Calculations on ScNi4Ir [F-43m] with DFT-r2SCAN yield a Curie point temperature of 374 K, a mean-field critical temperature of 461 K, a θCW of 460 K and a spin wave (SW) bandwidth WSW of 678 meV.